Computed values

Ta5Te2 [I4/mmm] by r2SCAN+rVV10 -> barrier to sliding 3.41 meV/Å², barrier to sliding, at the harder gap if there are two 3.41 meV/Å²